DFT results

formula & symmetry & system & method & remark & result \\
\hline
LaPt5Si2 & Immm & - & DFT-r2SCAN & - & N(EF) including spin-orbit coupling 0.43 per eV per atom; cohesive energy including spin-orbit coupling 5.81 eV atom⁻¹ \\
DyScZn2Ga2 & P3m1 & - & DFT-PBEsol & 4f moments left out & net magnetization 0.00 μ_B/atom \\
Sc2GaAl & Pmma & - & DFT-r2SCAN & - & density of electronic states at εF 0.39 per eV per atom \\
Sb2AsS2 & C2/m & substitutional Cl impurity at the S site, site 4i at 0.2 0 0.74, in the growth that favours it most & r2SCAN+rVV10 with HSE06 band edges & further charges may be stable & defect formation energy at the valence band maximum (q = +1) 0.07 eV; defect formation energy at the valence band maximum (q = 0) 0.71 eV \\